Simulation summary

Task: estimate the OFR2 result for W3Cr in Fm-3m.
Answer: electronic DOS in a window of about ±0.2 eV centered on the Fermi energy 0.507 states/eV per atom

Task: estimate the GGA-PBEsol result for orthorhombic Al₅AsSb₄ in Imm2, orthorhombic (at 1 GPa).
Answer: lowest zone-centre optic mode frequency (negative when imaginary) 52.66 cm-1, lattice thermal conductivity (κ_xx + κ_yy + κ_zz)/3 at room temperature 24.40 W/m-K and lattice thermal conductivity (κ_xx + κ_yy + κ_zz)/3 at room temperature with one isotope per element 24.71 W/m-K